MoZnSn4 (I4/mcm) by DFT (r2SCAN) => energy above hull 101 meV/atom, cohesive energy 3.27 eV/atom, states at Fermi level 0.61 per eV per atom, unenhanced Sommerfeld coefficient 8.70 mJ/(mol K²), density 7.95 g/cm³, formation energy with spin-orbit coupling 0.086 eV/atom
Cu2Ga2LaPt (Cmmm, No. 65) by DFT (r2SCAN) => energy above hull 108 meV/atom, cohesive energy 4.41 eV/atom, states at Fermi level 0.55 per eV per atom, unenhanced Sommerfeld coefficient 7.74 mJ/(mol K²), density 9.64 g/cm³, formation energy with spin-orbit coupling -0.561 eV/atom
Cu2GeHgS3Se (Cm, No. 8) by r2SCAN, harmonic => ratio of the lowest phonon gap's upper edge to its lower (1 if there is no gap) by r2SCAN 1.06, zero-point energy by r2SCAN 33.0 meV per atom, vibrational entropy at 298 K by r2SCAN 284.0 J/(mol K)
Br5Rb3Zn (Pnma, No. 62) by r2SCAN+rVV10 => vibrational entropy (50 K) 112.5 J/(mol K), vibrational entropy (100 K) 230.4 J/(mol K), vibrational entropy (200 K) 372.6 J/(mol K), vibrational entropy (298 K) 459.9 J/(mol K), vibrational entropy (600 K) 614.7 J/(mol K), vibrational entropy (1000 K) 729.0 J/(mol K)
VRh6Zn5 (Cmmm) by DFT (r2SCAN) => energy above hull 0.0 meV/atom, cohesive energy 4.23 eV/atom, states at Fermi level 0.44 per eV per atom, unenhanced Sommerfeld coefficient 12.4 mJ/(mol K²), density 10.37 g/cm³
C2P2TiV3 (P3m1, No. 156) by DFT (r2SCAN) => energy above hull 0.0 meV/atom, cohesive energy 5.97 eV/atom, states at Fermi level 0.35 per eV per atom, unenhanced Sommerfeld coefficient 6.72 mJ/(mol K²), density 5.23 g/cm³
amorphous Te0.36Sb0.27As0.22Sn0.15 by r2SCAN+rVV10 (remark: a learned potential made the glass) => vibrational entropy at 300 K 5.75 k_B per atom, zero-point energy 19.0 meV/atom
amorphous lanthanum oxynitride (N/(N+O) = 0.21) by r2SCAN+rVV10 (remark: a learned potential made the glass) => vibrational entropy at 300 K 3.40 k_B per atom, zero-point energy 45.3 meV/atom
Mo5V4 (C2/m, No. 12) by DFT (r2SCAN) => energy above hull 0.0 meV/atom, cohesive energy 5.34 eV/atom, states at Fermi level 0.57 per eV per atom, unenhanced Sommerfeld coefficient 12.06 mJ/(mol K²), density 8.70 g/cm³
MnSe4Zr2 (C2/m, No. 12) by DFT (r2SCAN) => energy above hull 11 meV/atom, cohesive energy 4.92 eV/atom, states at Fermi level 0.30 per eV per atom, unenhanced Sommerfeld coefficient 5.04 mJ/(mol K²), density 5.89 g/cm³
AlCo2Cu2GaRu2 (P4mm, No. 99), superlattice with a 1 + 1 repeat by PBEsol+DMFT => electronic heat capacity coefficient γ 41.488 mJ/(mol K²)
Rh (Fm-3m), spin-orbit: if heavy by r2SCAN with the coupling to phonons => Sommerfeld coefficient γ in r2SCAN, with any correction for spin-orbit coupling 4.07 mJ/(mol K²) [measured: Sommerfeld coefficient = 4.9 mJ/(mol K²) (from 1.2 to 2.0 K data)]
CuIn5 (P4/mmm, No. 123) by DFT (r2SCAN) => cohesive energy 2.61 eV/atom, states at Fermi level 0.41 per eV per atom, unenhanced Sommerfeld coefficient 5.76 mJ/(mol K²), density 7.63 g/cm³
IrMo3Nb4 (Pmmm, No. 47) by DFT (r2SCAN) => energy above hull 22 meV/atom, cohesive energy 6.48 eV/atom, states at Fermi level 0.66 per eV per atom, unenhanced Sommerfeld coefficient 12.40 mJ/(mol K²), density 10.69 g/cm³, formation energy with spin-orbit coupling -0.269 eV/atom
Ga2S3SeZn (P1, No. 1) by DFT (r2SCAN) => vibrational entropy (50 K) 21.7 J/(mol K), vibrational entropy (100 K) 67.2 J/(mol K), vibrational entropy (200 K) 149.1 J/(mol K), vibrational entropy (298 K) 208.6 J/(mol K), vibrational entropy (600 K) 324.1 J/(mol K), vibrational entropy (1000 K) 412.3 J/(mol K)
Cr2GaKO8 (C2/m, No. 12) by DFT (r2SCAN) => isochoric heat capacity (50 K) 48 J/(mol K), isochoric heat capacity (100 K) 106 J/(mol K), isochoric heat capacity (200 K) 178 J/(mol K), isochoric heat capacity (298 K) 217 J/(mol K), isochoric heat capacity (600 K) 269 J/(mol K), isochoric heat capacity (1000 K) 287 J/(mol K)
Co4Pd8Ni3Pt (R3m) by PBEsol+DMFT => electronic heat capacity coefficient γ 337.8 mJ/(mol K²)
Ga3HfZr5 (P63/mcm, No. 193) by DFT (r2SCAN) => energy above hull 54 meV/atom, cohesive energy 5.28 eV/atom, states at Fermi level 0.90 per eV per atom, unenhanced Sommerfeld coefficient 19.08 mJ/(mol K²), density 7.85 g/cm³, formation energy with spin-orbit coupling -0.467 eV/atom
BBe2N4P (I-4, No. 82) by r2SCAN, quasi-harmonic to first order, at constant pressure, with the electrons' part, if any => heat capacity at constant pressure at 300 K by r2SCAN 89.6 J/(mol K)
Zr3CN2 (P-3m1) by DFT (r2SCAN) => energy above hull 14 meV/atom, cohesive energy 7.37 eV/atom, states at Fermi level 0.30 per eV per atom, unenhanced Sommerfeld coefficient 4.26 mJ/(mol K²), density 7.00 g/cm³
CoNb2NiV2 (Amm2, No. 38) by r2SCAN+DMFT at 600 K with a fixed double counting => magnetic ions' share of the states at the poorer edge of the gap by DMFT, taken as 0 if there is no gap or a wide band sets it 0.00 %, electronic heat capacity coefficient by DMFT 16.50 mJ/(mol K²)
Y3RhPd2Ga3 (P-62m) by PBEsol+DMFT => electronic heat capacity coefficient γ 16.020 mJ/(mol K²)
amorphous silicon boron oxynitride (B/(Si+B) = 0.06, N/(N+O) = 0.35) by r2SCAN+rVV10 (remark: a learned potential made the glass; the cells have voids) => vibrational entropy at 300 K 1.46 k_B per atom, zero-point energy 109 meV/atom
Ra2NiCoS4 (P4mm) by DFT (r2SCAN) => energy above hull 29 meV/atom, cohesive energy 4.37 eV/atom, states at Fermi level 0.17 per eV per atom, unenhanced Sommerfeld coefficient 3.12 mJ/(mol K²), density 6.01 g/cm³, formation energy with spin-orbit coupling -1.316 eV/atom